First-principles data

Ba6Sr2Mg [C2/m]
functional: r²SCAN
Ba 5d partial density of states at the Fermi level per eV per Ba atom: 0.65
Sr 4d partial density of states at the Fermi level per eV per Sr atom: 0.53

PbUO4 [Pbcm]
functional: HSE06, with r²SCAN's spin-orbit correction
calculated energy gap of the photodiode's absorbing layer: 2.83 eV

chalcopyrite AgGaSe2, Se self-interstitial
functional: DD-RSH-CAM
charge-state transition level (0/1+) referenced to the VBM: 0.47 eV
donor ionization energy (0/1+): 1.39 eV

Mg3Ni5O8 [R-3m], Cu substituting for Ni (site 1 of 3), 1 in 10
functional: r²SCAN
remark: not the ground state
calculated largest eigenvalue gap in the neighborhood of the Fermi level: 0.736 eV
calculated E_gap (HOMO-LUMO): 0.000 eV

La2NiO3F2 [Cccm]
functional: r²SCAN+U
calculated E_g^dir: 3.33 eV

Ba3In2O5Te [P4/mmm], free holes
functional: HSE06+SOC
max. power factor/τ (T = 300 K): 13 ×10¹⁰ W/(m K² s)
max. power factor/τ (T = 600 K): 27 ×10¹⁰ W/(m K² s)
max. power factor/τ (T = 900 K): 39 ×10¹⁰ W/(m K² s)

HfVB3 [Cmcm]
functional: r²SCAN
V quadrupolar coupling constant C_Q (absolute value): 5.59 MHz
highest ν_NQR(V): 1.14 MHz

K2CdSnS4 [C2], -0.8% uniaxial strain along [010]
functional: AM05
V/N: 29.1 Å^3/atom

MgNbGe [P4/nmm]
functional: r²SCAN
interband imaginary permittivity ε″ at 3 eV: 19
interband imaginary permittivity ε″ at 5 eV: 12

C49 HfGe2
functional: HSE06
remark: without LO-TO splitting
top zone-centre optical mode: 244 cm^-1

Hf5Ru4In [P4/mmm]
functional: r²SCAN
interband imaginary permittivity ε″ at 0.5 eV: 64
interband imaginary permittivity ε″ at 0.75 eV: 39
interband imaginary permittivity ε″ at 1 eV: 39
interband imaginary permittivity ε″ at 1.25 eV: 28
interband imaginary permittivity ε″ at 1.5 eV: 30
interband imaginary permittivity ε″ at 2 eV: 24

AgCuIn2Se4 [I-42m], holes
functional: r²SCAN+SOC
remark: The undoped crystal's own electrons and holes change the coefficient by 10 μV/K or more up to 10¹⁹ per cm³ at 300 K, up to 10²⁰ at 600 K and up to 10²⁰ at 900 K, and the second set's often at heavier doping and lower temperature too. Those values, of which some even have their sign reversed, hang on the gap, and on giving electrons and holes the same relaxation time. r2SCAN usually makes a gap too narrow. HSE06 gives these bands a gap of 0.59 eV
thermopower S with 1e+18 carriers/cm³ at 900 K: -52 μV K⁻¹
thermopower S with 1e+19 carriers/cm³ at 900 K: -16 μV K⁻¹
thermopower S with 1e+20 carriers/cm³ at 900 K: 216 μV K⁻¹
thermopower S with 1e+21 carriers/cm³ at 900 K: 152 μV K⁻¹